When O$_{3}$Ti$_{2}$ (Immm, #71) is calculated with r²SCAN, harmonic, the r2SCAN ratio of the top to the bottom of the first phonon gap (1 if gapless) is 1, the vibrational zero-point energy at the r²SCAN level is 67.1 meV per atom and the vibrational entropy S$_{vib}$ at 298 K (r2SCAN) is 85.0 J/(mol K). In experiments on O3Ti2 (trigonal, R-3c), the standard entropy is 79 J/(mol K) (298 K).